First-principles data

crystal; space group; system; functional; remark; result
Hf₂ZnGe₄; Cmcm; -; r²SCAN; -; "5d-projected local density of states at the Fermi level per eV per hafnium atom 0.31; 3d-projected local density of states at the Fermi level per eV per zinc atom 0.005; 4s-projected local density of states at the Fermi level per eV per germanium atom 0.035; 4p-projected local density of states at the Fermi level per eV per germanium atom 0.14"
Li₂Ba₂PAs; P6̄m2; -; r²SCAN; doubtful: two programs disagree under PBEsol; c-axis lattice thermal conductivity at room temperature 2.033 W m⁻¹ K⁻¹
Mg₂LaHgP₃; P6₃/mmc; +1.2% [112̄0] uniaxial strain; r²SCAN; -; "energy difference ΔE with respect to the unstrained lattice 0.913 meV atom⁻¹; uniaxial stress σ (positive in tension) 1.110 GPa"
Cmcm Fe₃Al₂Si₄(010) deposited on Fm3̄m PbSe(110); -; -; r²SCAN+rVV10; this method failed a lab check: work of separation; work of separation per unit area 1.57 J m-2